Computed values

Q: What does r2SCAN+U give for iron oxyfluoride in P31m, trigonal?
A: The stabilisation of the most favourable collinear or non-collinear magnetic structure with respect to FM is 232 meV per magnetic atom.

Q: What does DFT-r2SCAN give for Al8LuMn4 in I4/mmm, tetragonal?
A: The stabilisation of the most favourable collinear or non-collinear magnetic structure with respect to FM is 31 meV per magnetic atom.